Simulation summary

Calculations on NiPd5 [P4/mmm, No. 123] with DFT (r2SCAN) yield a volume of the unit cell of 171.5 Å³, a number of formula units Z of 2 and a volume per atom of 14.29 Å³.
With PET-OMAD-S (machine-learned potential), we obtain for Au2PtSc3 [P-3m1, No. 164] a volume of the unit cell (6 atoms) of 109.8 Å³.
Calculations on AlGaIn2Mg2O8 [Cm, No. 8] with MACE-MPA-0 (machine-learned potential) yield a volume of the unit cell of 324.9 Å³ and a number of formula units Z of 2.
With DFT-PBEsol, we obtain for Al2CoNi2 [R-3m, No. 166] a volume of the unit cell (hexagonal axes, 15 atoms) of 174.5 Å³.
Calculations on O7P2Sr2 [C2/m, No. 12] with DFT (r2SCAN) yield a volume of the unit cell of 324.3 Å³, a number of atoms in the cell of 22 and a volume per atom of 14.74 Å³.
Calculations on Fe5V3Zn2 [Cmmm, No. 65] with DFT (r2SCAN) yield a volume of the unit cell of 253.0 Å³, a number of formula units Z of 2 and a volume per atom of 12.65 Å³.
Calculations on rocksalt BN with optB88-vdW yield a volume of the unit cell of 43.93 Å³ and a number of atoms in the cell of 8.
Calculations on Be2GaN4P [Pc, No. 7] with DFT (r2SCAN) yield a volume of the unit cell of 138.1 Å³ and a number of atoms in the cell of 16.
Calculations on IrSiTa [Pnma, No. 62] with DFT-PBE yield a volume of the unit cell (Z = 4) of 179.2 Å³.
With DFT (r2SCAN), we obtain for NiAu2CuSn2 [Immm] a volume of the unit cell (12 atoms) of 211.7 Å³.
Calculations on B19 IrMo with DFT-PBEsol yield a volume of the unit cell (Z = 2) of 58.09 Å³.
Calculations on barićite (Mg3(PO4)2·8H2O) with r²SCAN+rVV10 yield a volume of the unit cell (74 atoms) of 579.4 Å³.
With DFT-PBE, we obtain for Al2As5Ga3InN [Cm, No. 8] a volume of the unit cell (Z = 2) of 533.0 Å³ and a volume per atom of 22.21 Å³.
Calculations on B2IrRhSr [I-4m2, No. 119] with DFT-PBEsol yield a volume of the unit cell of 157.6 Å³, a number of atoms in the cell of 10 and a volume per atom of 15.76 Å³.
With HSE06+D3, we obtain for CoTiO3 [R-3] (remark: D3 may have made this false) a volume of the unit cell (hexagonal axes, Z = 6) of 301.2 Å³.
With DFT (r2SCAN), we obtain for La2NiCuGe2 [P-6m2] a volume of the unit cell (6 atoms) of 130.2 Å³.